{"formula": "TmAgTe2", "sg": "P3m1, no. 156", "xc": "r2SCAN+rVV10", "cell volume (4 atoms) [Å³]": 122.9}
{"formula": "NiZnTi2O6", "sg": "R3, no. 146", "xc": "SevenNet-0 (machine-learned potential)", "cell volume (hexagonal axes) [Å³]": 315.6, "number of atoms in the cell": 30, "volume per atom [Å³]": 10.52}
{"formula": "InBiS3", "sg": "Pnma, no. 62", "xc": "r2SCAN meta-GGA", "cell volume (20 atoms) [Å³]": 490.6}
{"formula": "Al4PAs3", "sg": "C2/m", "xc": "r2SCAN meta-GGA", "cell volume [Å³]": 282.3, "number of formula units Z": 2}
{"formula": "TbPrFe2Si4", "sg": "Immm, no. 71", "xc": "DFT (PBE)", "cell volume (32 atoms) [Å³]": 554.9, "volume per atom [Å³]": 17.34}
{"formula": "Co3NiSi8", "sg": "Pmmm, no. 47", "xc": "DFT-LDA", "cell volume (12 atoms) [Å³]": 148.5}
{"formula": "YAl3O6", "sg": "C2/m, no. 12", "xc": "MACE-MPA-0 (machine-learned potential)", "cell volume [Å³]": 233.1, "number of formula units Z": 2, "volume per atom [Å³]": 11.65}
{"formula": "CaLa2InN", "sg": "P4/mmm", "xc": "r2SCAN+rVV10", "cell volume (Z = 1) [Å³]": 129.0}